Calculated properties

Calculations on NiPt (Pmmn) with r²SCAN yield a volume of the unit cell of 52.91 Å³, a number of formula units Z of 2 and a volume per atom of 13.23 Å³.
Calculations on BiCuPCl (Pmn2_1) with PW91 yield a volume of the unit cell of 194.2 Å³ and a number of formula units Z of 2.
With GGA-PBEsol, we obtain for ZrSi2O6 (P-31m) a volume of the unit cell of 84.86 Å³ and a number of formula units Z of 1.
With r²SCAN, we obtain for Ni3Pd2PtCo4 (P4mm) a volume of the unit cell of 121.7 Å³, a number of formula units Z of 1 and a volume per atom of 12.17 Å³.
With HSE, we obtain for Al2Ga3InP6 (C2) a volume of the unit cell (24 atoms) of 510.0 Å³.
With EAM (force field), we obtain for W3Ti (P4/mmm) a volume of the unit cell of 64.80 Å³ and a number of atoms in the cell of 4.
Calculations on K3SbO4 (I-42m) with GGA-PBE yield a volume of the unit cell of 364.3 Å³ and a number of formula units Z of 2.
With r²SCAN, we obtain for PaTh2O6 (I4/mmm) a volume of the unit cell (Z = 2) of 258.3 Å³ and a volume per atom of 14.35 Å³.
Calculations on Pt2SeSO8 (Amm2) with SevenNet-0 (machine-learned potential) (remark: doubtful: it relaxed to a cell whose proportions differ from the given one's by over 8%) yield a volume of the unit cell of 320.7 Å³ and a number of formula units Z of 2.
With HSE, we obtain for Sr4PBiS (I4mm) a volume of the unit cell (Z = 2) of 494.3 Å³.
Calculations on ZnCu2Pb2O2S2 (I4/mmm) with r²SCAN yield a volume of the unit cell of 286.2 Å³ and a number of formula units Z of 2.
Calculations on Al5CuNbTi (P4/mmm) with PET-MAD-S 1.6 (machine-learned potential) yield a volume of the unit cell of 122.7 Å³ and a number of atoms in the cell of 8.
Calculations on Cu2WO5 (C2/m) with r2SCAN+U yield a volume of the unit cell of 430.7 Å³, a number of formula units Z of 4 and a volume per atom of 13.46 Å³.
Calculations on TiZrPb2O6 (Pmm2) with SevenNet-l3i5 (machine-learned potential) yield a volume of the unit cell of 140.9 Å³ and a number of atoms in the cell of 10.
Calculations on BiSI (P3m1) with PET-OMat-S+D3(BJ) (machine-learned potential) yield a volume of the unit cell (Z = 1) of 95.52 Å³.
Calculations on SrMgPdZn (R3m) with MACE-MPA-0 (machine-learned potential) yield a volume of the unit cell (hexagonal axes) of 302.8 Å³ and a number of atoms in the cell of 12.
With HISS, we obtain for PtIrSr2N2 (Pmmm) a volume of the unit cell (Z = 1) of 110.8 Å³.
Calculations on Ge3Se2S (Amm2) with rev-vdW-DF2 yield a volume of the unit cell of 277.5 Å³ and a number of atoms in the cell of 12.
Calculations on InCuTe2 (Pmn2_1) with r²SCAN yield a volume of the unit cell of 243.8 Å³ and a number of atoms in the cell of 8.
Calculations on ZnRh2Co (P4/mmm) with r²SCAN yield a volume of the unit cell (Z = 1) of 52.76 Å³ and a volume per atom of 13.19 Å³.
With PW91, we obtain for TiZrC2 (P4/mmm) a volume of the unit cell of 46.92 Å³, a number of formula units Z of 1 and a volume per atom of 11.73 Å³.
Calculations on Ba2S3 (I4_1md) with WC yield a volume of the unit cell (20 atoms) of 556.5 Å³.
Calculations on Ti5Tl2O11 (C2/m) with r2SCAN+U+rVV10 yield a volume of the unit cell of 997.2 Å³ and a number of atoms in the cell of 72.
Calculations on InFe5 (Cmmm) with MACE-MPA-0 (machine-learned potential) yield a volume of the unit cell of 159.7 Å³, a number of formula units Z of 2 and a volume per atom of 13.31 Å³.
Calculations on Mo2VO6 (P4_2/mnm) with r2SCAN+U yield a volume of the unit cell (Z = 2) of 197.5 Å³ and a volume per atom of 10.97 Å³.
Calculations on Ge2SiC (P3m1) with GGA-PBE yield a volume of the unit cell (4 atoms) of 68.04 Å³.
With HSE, we obtain for CuZrBa (P4/nmm) a volume of the unit cell of 170.0 Å³, a number of formula units Z of 2 and a volume per atom of 28.33 Å³.
With r²SCAN, we obtain for Ta2Hf3ScBaSb3S18 (P321) a volume of the unit cell of 831.9 Å³, a number of atoms in the cell of 28 and a volume per atom of 29.71 Å³.
With r²SCAN, we obtain for YRu2Zn20 (Fd-3m) a volume of the unit cell of 2782 Å³, a number of atoms in the cell of 184 and a volume per atom of 15.12 Å³.
Calculations on K2TaNbTe4 (P-6m2) with r2SCAN+rVV10 yield a volume of the unit cell (8 atoms) of 222.2 Å³.
Calculations on Mg16Zn7BeSe16S8 (Pm) with r2SCANh yield a volume of the unit cell of 1128 Å³ and a number of atoms in the cell of 48.
With r²SCAN, we obtain for SnIrZr (P-62c) a volume of the unit cell (Z = 6) of 345.8 Å³.